Simulation summary

cubic HfB12(100)/hexagonal ZnO(10-10) interface | r²SCAN+rVV10 with HSE06 band edges (remark: this method failed a lab check: a barrier's change between two metals on one substrate) | ΦBn -0.17 eV | ΦBp 2.69 eV
MoSi2/Si(111), with segregated Bi | r²SCAN with HSE06 band edges (remark: this method failed its lab check) | ΦBn 0.43 eV | ΦBp 0.69 eV
monolayer MoSSe (S side down) on Al(110) | r²SCAN+rVV10 with HSE06 band edges (remark: this method failed a lab check: a barrier's change between two contacts, against spectra) | ΦBn 0.277 eV | ΦBp 1.67 eV
cubic ScPd3(111)/rhombohedral MgB9N(0001) interface | r²SCAN+rVV10 with HSE06 band edges (remark: this method failed a lab check: a barrier's change between two metals on one substrate) | ΦBn 1.03 eV | ΦBp 1.32 eV